Calculated properties

When RbI (110) deposited on RbTmO2 (10-14) is calculated with r2SCAN+rVV10 with HSE06 band edges (remark: 4f levels left out), the valence offset (film less substrate) is -0.618 eV and the conduction offset (film less substrate) is -1.13 eV.

When ordered YSn0.5Ge0.5 (space group No. 38) (1/1 superlattice) is calculated with MACE-MPA-0 (machine-learned potential), the bulk modulus is 69 GPa.